First-principles data

Crystal & Space group & Theory & Remark & Result \\
\hline
NiHf & P21/m & AM05 & - & unit cell volume 62.40 Å³; number of atoms in the cell 4 \\
Nb2Mo3O14 & Cm & r2SCAN+rVV10 & - & unit-cell volume 502.7 Å³; number of formula units Z 2; volume per atom 13.23 Å³ \\
MgSn$_5$O$_6$ & P4mm, tetragonal & rev-vdW-DF2 & doubtful & cell volume V (12 atoms) 214.7 Å³ \\
InGaS$_3$ & R3c, rhombohedral & DFT (PBEsol) & - & volume of the unit cell (hexagonal axes, 30 atoms) 594.6 Å³ \\
Ba$_3$Sr$_4$O$_7$ & R$\bar{3}$m, rhombohedral & r2SCAN meta-GGA & - & conventional cell volume (hexagonal axes) 792.1 Å³; number of formula units Z 3 \\
Pb$_3$HfF$_{10}$ & Pmmm, orthorhombic & SevenNet-0 (machine-learned potential) & - & cell volume V (14 atoms) 201.0 Å³ \\
Sc$_4$Nb$_4$Sn$_3$Ge & I4mm, tetragonal & r2SCAN meta-GGA & - & volume of the unit cell (24 atoms) 503.4 Å³; volume per atom 20.97 Å³ \\
RuCuAl4 & C2/m & r2SCAN meta-GGA & - & unit cell volume 165.7 Å³; number of formula units Z 2 \\
HfVSn2O8 & Immm & vdW-DF2 & - & unit cell volume (Z = 2) 301.7 Å³; volume per atom 12.57 Å³ \\
TaW & Cmm2, orthorhombic & r2SCAN+SOC & - & unit cell volume (Z = 6) 202.0 Å³ \\
Sr$_8$Ca & I4/mmm, tetragonal & PET-OMat-S (machine-learned potential) & - & cell volume (18 atoms) 960.2 Å³ \\
palladium diphosphide (PdP$_2$) & C2/c, monoclinic & MACE-MPA-0 (machine-learned potential) & - & unit cell volume (12 atoms) 205.2 Å³; volume per atom 17.10 Å³ \\
Zr$_2$NbAg & P4/mmm, tetragonal & DFT (PBEsol) & - & volume of the conventional unit cell (Z = 1) 78.17 Å³ \\
NiCu4 & P42/m & EAM (force field) & - & unit cell volume (20 atoms) 233.1 Å³; volume per atom 11.66 Å³ \\
LaCoC & P21/c & DFT (PBEsol) & - & cell volume (Z = 4) 180.9 Å³ \\
LaSc$_4$In$_5$ & P4/mmm, tetragonal & r2SCAN meta-GGA & - & unit cell volume 239.3 Å³; number of formula units Z 1 \\
TiRuAl & Amm2, orthorhombic & rev-vdW-DF2 & - & volume of the conventional unit cell 370.4 Å³; number of atoms in the cell 24 \\
SnSi$_2$Ge$_3$ & Cm, monoclinic & HSE06 hybrid DFT & - & unit-cell volume 283.3 Å³; number of atoms in the cell 12 \\
CaGa$_2$Sb$_2$O$_7$ & R32, rhombohedral & MACE-MPA-0 (machine-learned potential) & - & volume of the conventional unit cell (hexagonal axes) 597.1 Å³; number of formula units Z 3 \\
SrCo$_2$As$_2$ & I4/mmm, tetragonal & r2SCAN meta-GGA & - & unit cell volume (Z = 2) 182.3 Å³ \\
Rb2MgC2O6 & R-3m & DFT (PBEsol) & - & unit cell volume (hexagonal axes, 33 atoms) 430.1 Å³; volume per atom 13.03 Å³ \\
Rb$_2$NaTlCl$_4$ & P2/m, monoclinic & r2SCAN+rVV10 & - & unit cell volume 248.2 Å³; number of atoms in the cell 8; volume per atom 31.02 Å³ \\
CrFe$_3$Ir$_4$ & I4/mmm, tetragonal & DFT (PBEsol) & doubtful & unit cell volume 201.2 Å³; number of formula units Z 2; volume per atom 12.57 Å³ \\
Bi$_2$As & Imma, orthorhombic & r2SCAN+rVV10 & - & unit-cell volume 379.7 Å³; number of formula units Z 4 \\